Computed values

CdMgSSe (Cm) by PET-OMat-S (machine-learned potential) (remark: without LO-TO splitting) -> highest zone-center phonon frequency 309 cm-1
InTe (Fm-3m) by AM05 (remark: without LO-TO splitting) -> highest zone-center phonon frequency 87 cm-1
In2Ga2SbTe3 (Imm2) by PET-OMat-S (machine-learned potential) (remark: without LO-TO splitting) -> highest zone-center phonon frequency 120 cm-1
Ga2TeSe (P-6m2), +2.4% uniaxial deformation along [11-20], cell otherwise fixed by rVV10 (remark: without LO-TO splitting) -> highest zone-center phonon frequency 270 cm-1